Calculated properties

| compound | space group | theory | R at λ = 450 nm [%] | R at λ = 550 nm [%] | R at λ = 633 nm [%] | R at λ = 650 nm [%] |
|---|---|---|---|---|---|---|
| Ba2Ni5Ge4 | C2/m | r²SCAN | 37 | 47 | 50 | 51 |
| La$_{4}$Mg$_{3}$Co intermetallic | P4/mmm | r²SCAN | 57 | 56 | 58 | 58 |
| ScPtCuSn intermetallic | F-43m | r²SCAN | 41 | 55 | 66 | 68 |
| Ta$_{2}$Nb$_{9}$ intermetallic | C2/m | r²SCAN | 55 | 51 | 52 | 53 |
| LaPd4In6 | P-6m2 | r²SCAN | 53 | 60 | 66 | 67 |
| lanthanum cobalt indium telluride La$_{4}$CoInTe | Cmcm | r²SCAN | 39 | 45 | 47 | 48 |
| chromium cobalt arsenide CrCoAs$_{2}$ | P-3m1 | r²SCAN | 40 | 44 | 45 | 44 |
| Y$_{3}$NiSn$_{5}$ intermetallic | P-62m | r²SCAN | 54 | 57 | 55 | 57 |
| Mg$_{5}$Pd$_{6}$Cu intermetallic | Immm | r²SCAN | 55 | 60 | 67 | 67 |
| Zn$_{7}$Al intermetallic | I4/mmm | r²SCAN | 72 | 90 | 96 | 96 |
| Sc$_{2}$Zn$_{4}$Al$_{3}$ intermetallic | Cmce | r²SCAN | 55 | 57 | 60 | 60 |
| chromium gallium silicide Cr$_{6}$GaSi | Pm-3 | r²SCAN | 56 | 55 | 57 | 57 |
| La$_{2}$MgPd$_{3}$Sn$_{4}$ intermetallic | P-4m2 | r²SCAN | 43 | 48 | 52 | 52 |
| Ti$_{2}$AuSn intermetallic | P4/mmm | r²SCAN | 45 | 49 | 49 | 49 |
| barium magnesium indium germanide Ba$_{2}$Mg$_{4}$InGe$_{3}$ | P-4m2 | r²SCAN | 50 | 43 | 38 | 38 |
| MgV$_{4}$Rh$_{5}$ intermetallic | P4/mmm | r²SCAN | 63 | 63 | 64 | 64 |
| SrPdAuIn$_{2}$ intermetallic | P4/nmm | r²SCAN | 58 | 70 | 72 | 72 |
| Sr$_{2}$Ag$_{4}$In$_{3}$Al intermetallic | P-4m2 | r²SCAN | 57 | 76 | 78 | 78 |
| lithium tin iodide LiSn$_{3}$I$_{8}$ | R-3m | r²SCAN+rVV10 | 25 | 23 | 20 | 20 |
| Hf$_{3}$Cu$_{2}$Zn$_{9}$ intermetallic | Immm | r²SCAN | 45 | 49 | 56 | 56 |
| Sr$_{2}$Ag$_{4}$Al$_{3}$ intermetallic | Fmmm | r²SCAN | 61 | 63 | 61 | 62 |
| SmZnGa intermetallic | P6$_{3}$/mmc | r²SCAN | 36 | 42 | 48 | 50 |
| scandium rhodium antimonide ScRh$_{2}$Sb | P4/mmm | r²SCAN | 48 | 52 | 49 | 48 |
| Ni9InAl2 | P4/mmm | r²SCAN | 58 | 67 | 68 | 68 |
| iron germanide Fe$_{5}$Ge | Cmmm | r²SCAN | 50 | 52 | 56 | 57 |
| calcium bismuth arsenide Ca$_{4}$BiAs$_{2}$ | I-42d | r²SCAN+rVV10 | 38 | 29 | 19 | 18 |
| cubic perovskite CsAuCl$_{3}$ | - | r²SCAN+rVV10 | 5 | 3 | 41 | 52 |
| Cu$_{4}$Zn$_{4}$Ga intermetallic | I4/mmm | r²SCAN | 67 | 70 | 75 | 75 |
| Pd$_{4}$Au$_{3}$Zn$_{2}$ intermetallic | C2/m | r²SCAN | 52 | 57 | 61 | 61 |
| La$_{2}$CuAg$_{3}$Sn$_{4}$ intermetallic | P-4m2 | r²SCAN | 53 | 52 | 54 | 54 |
| Gd$_{3}$Zn$_{11}$ intermetallic | Immm | r²SCAN | 56 | 59 | 60 | 60 |
| nickel tin arsenide Ni$_{5}$SnAs | P4/mmm | r²SCAN | 44 | 57 | 61 | 61 |